Calculated properties

Crystal & Space group & System & Functional & Remark & Energy of defect formation with the Fermi level at the gap centre [eV] \\
\hline
InSiTe₃ & P-31m & Br_Te, in the growth limit that most favours this defect & r²SCAN+rVV10 with HSE06 band edges & further charges may be stable & 0.23 \\
CuScHfSe₄ & Imma & Mg_Sc, in the growth limit that most favours this defect & r²SCAN with HSE06 band edges & - & 0.41 \\
ZnIn₂Se₂S₂ & P1 & Sn_In, 1a site (0.5, 0.49, 0.0), most favorable growth conditions for the defect & r²SCAN+rVV10 with HSE06 band edges & further charges may be stable & 0.34 \\
LaY₃O₆ & C2 & Oᵢ, in the growth limit that most favours this defect & r²SCAN with HSE06 band edges & further charges may be stable & 0.08 \\
MgCN2 & P63/mmc & interstitial Cu, in the growth that favours it most & r²SCAN with HSE06 band edges & further charges may be stable & 3.92 \\
Ag₂BeSnS₄ & I-4 & Sn_Be, in the growth limit that most favours this defect & r²SCAN with HSE06 band edges & further charges may be stable & 1.15 \\
I-Cu₂WS₄ & - & N_S, in the growth limit that most favours this defect & r²SCAN+rVV10 with HSE06 band edges & - & 2.70 \\
Ba₄Bi₂O & I4mm & V_Bi, 2a site (0, 0, 0.53), most favorable growth conditions for the defect & r²SCAN+rVV10 with HSE06 band edges & - & 0.08 \\
InSiTe & R-3m & Se_Te, in the growth limit that most favours this defect & r²SCAN+rVV10 with HSE06 band edges & Its formation energy is below zero at every Fermi level, so either the crystal takes up this defect in bulk, or a competing phase that would limit it isn't listed & -0.17 \\
YMgAlSe₄ & Imma & N_Se, Wyckoff site 8h, x = 0, y = 0.01, z = 0.75, growth conditions giving the lowest defect formation energy & r²SCAN+rVV10 with HSE06 band edges & further charges may be stable & 2.75 \\
Ba4SrO5 & I4/m & Pr on Sr's site, in the growth that favours it most & r²SCAN with HSE06 band edges & - & -1.84 \\
Sr₂Al₂O₅ & Ima2 & Alᵢ, in the growth limit that most favours this defect & r²SCAN with HSE06 band edges & further charges may be stable & 1.37 \\
LaAuO & P4/nmm & Cl_O, in the growth limit that most favours this defect & r²SCAN with HSE06 band edges & The perfect crystal gains by a distortion that a defect or a carrier set off in another calculation, so it is probably unstable at 0 K, and these numbers are for the undistorted form & 1.66 \\
Ag2ZnSiS4 & Pmn21 & P on Si's site, in the growth that favours it most & r²SCAN with HSE06 band edges & - & 1.04 \\
YIn₃S₆ & P2₁/m & V_In, at (0.6, 0.25, 0.17), Wyckoff 2e, for the growth condition that minimizes the defect's E_f & r²SCAN with HSE06 band edges & further charges may be stable & 1.60 \\
AgI₃O₈ & Pnc2 & Cl_O, 4c site at fractional coordinates (0.08, 0.25, 0.41), chemical potentials from the compound's predicted decomposition products & r²SCAN with HSE06 band edges & - & 2.12 \\